Simulation summary

formula & space group & functional & remark & result \\
\hline
In$_4$GaTe$_5$ & Cm & r2SCAN+rVV10 & - & total spin moment 0.00 μB/formula unit \\
Ru$_2$Ta$_3$O$_{10}$ & P2$_1$/c & r²SCAN & the magnetic order is undecided & total magnetic moment 1.00 μB per formula unit \\